| Compound | Space group | Theory | Result |
|---|---|---|---|
| TaWSe2Te2 | P-6m2 | PBE+D3(BJ) | unit cell volume 134.0 Å³; number of atoms in the cell 6 |
| monoclinic ZrWS4 | #10 | rVV10 | volume of the unit cell (6 atoms) 122.4 Å³ |
| Ba4SbI2Cl3 | Cm | PET-OMat-S (machine-learned potential) | unit-cell volume (20 atoms) 913.6 Å³; volume per atom 45.68 Å³ |
| orthorhombic Al4AsSb3 | #38 | PBEsol+D3 | unit-cell volume (16 atoms) 433.6 Å³ |
| tetragonal Nb2Co2GaBi | #122 | HSE06 | cell volume (24 atoms) 399.2 Å³; volume per atom 16.63 Å³ |
| vacancy-ordered double perovskite Rb2TeBr6 | Fm-3m | revPBE+D3 | conventional cell volume 1274 Å³; number of formula units Z 4 |
| orthorhombic Ag2CdGeSeTe3 | #40 | r²SCAN | conventional cell volume (32 atoms) 984.4 Å³ |
| orthorhombic TbAgSe2 | #19 | r²SCAN | conventional cell volume 400.3 Å³; number of atoms in the cell 16; volume per atom 25.02 Å³ |
| hexagonal HfTe | #187 | PBEsol | unit-cell volume (2 atoms) 45.35 Å³; volume per atom 22.68 Å³ |
| LuHfW3Re | R3m | r²SCAN | cell volume V (hexagonal axes, 18 atoms) 330.1 Å³; volume per atom 18.34 Å³ |
| HgMg7S6Se2 | P3m1 | r²SCAN | unit cell volume (16 atoms) 382.2 Å³ |
| infinite-layer SrCuO2 | - | PBEsol | unit cell volume (Z = 1) 52.03 Å³ |
| trigonal Y3Al2BN6 | #156 | PBE | unit cell volume 165.5 Å³; number of atoms in the cell 12 |
| tetragonal Ga7PBi6 | #119 | BEEF-vdW | unit cell volume (Z = 2) 907.4 Å³ |
| cubic Ni3CrS4 | #215 | r²SCAN | cell volume V (Z = 1) 138.6 Å³ |
| tetragonal NbMoAl6 | #123 | PBEsol | unit-cell volume 121.9 Å³; number of formula units Z 1; volume per atom 15.24 Å³ |
| NaNbO2F2 | Pc | r²SCAN | volume of the unit cell (12 atoms) 159.0 Å³ |
| triclinic Ca3V12O29(BO3) | #1 | HSE06 | volume of the unit cell (Z = 1) 658.1 Å³ |
| orthorhombic K4Ag2SbBi | #38 | PBEsol | volume of the conventional unit cell (16 atoms) 542.6 Å³ |
| tetragonal TiWIrCu | #99 | PBEsol | volume of the unit cell (Z = 1) 57.06 Å³ |
| trigonal PbCd2Se3 | #156 | PET-OMAD-S (machine-learned potential) | volume of the conventional unit cell (Z = 2) 374.6 Å³ |
| monoclinic Cs3RbRhO4 | #8 | r²SCAN | volume of the conventional unit cell 428.3 Å³; number of formula units Z 2 |
| GeSn2 | P3m1 | r²SCAN | cell volume V (Z = 4) 374.1 Å³ |
| trigonal Ga3AsN2 | #156 | HSE06 | volume of the conventional unit cell (6 atoms) 88.32 Å³ |